DFT results

formula & space group & theory & result \\
\hline
P4_2/mnm CoGa3 (100) covered by Im-3m W (100) & - & r2SCAN+rVV10 & work of separation (WoS) 4.55 J m-2; minimum interfacial distance 2.41 Å \\
nickel palladium boride (Ni9Pd2B10) & No. 221 & DFT (r2SCAN) & enthalpy of formation -0.17 eV per atom \\